DFT results

Q: What does HSE06 give for Sn2Ga2Ca3SiO12 (space group #142)?
A: The theoretical bandgap is 4.85 eV.

Q: What does HSE06 + SOC give for electrons in MgBi4O8 (space group #2)?
A: The Seebeck coefficient at 900 K and a carrier concentration of 1e+18 cm⁻³ is -666 uV/K, the Seebeck coefficient at 900 K and a carrier concentration of 1e+19 cm⁻³ is -468 uV/K, the Seebeck coefficient at 900 K and a carrier concentration of 1e+20 cm⁻³ is -273 uV/K and the Seebeck coefficient at 900 K and a carrier concentration of 1e+21 cm⁻³ is -101 uV/K.

Q: What does HSE06 give for the (001) surface of KNH2 (space group P21/m) (ending in 2 H over N, from the bulk band edges)?
A: The valence band maximum below the vacuum level is 4.62 eV.

Q: What does r²SCAN give for AuNiY2C (space group #123)?
A: The resistivity × MFP, worst axis is 16.4 ×10⁻¹⁶ Ω m².